{"compound": "Cu3Ni3Sn2", "space_group": "P-6m2", "system": "1 + 1 superlattice", "method": "DFT (PBEsol)", "E_form [eV per atom]": -0.13}
{"compound": "Ba3AlSn2O9", "space_group": "P-3m1", "method": "DFT (r2SCAN)", "E_form [eV per atom]": -2.54}
{"compound": "Fe2Ge3", "space_group": "R-3c", "method": "DFT (r2SCAN)", "E_form [eV per atom]": 0.20}
{"compound": "GeAsTe2", "space_group": "Pmmm", "method": "r²SCAN+rVV10", "E_form [eV per atom]": 0.07}
{"compound": "hexagonal Ni3N", "method": "DFT (r2SCAN)", "E_form [eV per atom]": 0.03}
{"compound": "Ba4Nd4Zn3PtO15", "space_group": "P63mc", "method": "DFT (r2SCAN)", "E_form [eV per atom]": -2.70}
{"compound": "MnWPt10", "space_group": "C2/m", "method": "r²SCAN-L", "remark": "not the ground state; doubtful: it includes the strain energy of another functional's geometry", "E_form [eV per atom]": -0.23}
{"compound": "C14H14S2", "space_group": "P21/c", "method": "r²SCAN+rVV10", "E_form [eV per atom]": -0.01}